DFT results

* Al4P3As in R3m: PET-OMat-S+D3(BJ) (machine-learned potential) lowest optical phonon frequency at Γ (imaginary shown as negative) 64.28 cm⁻¹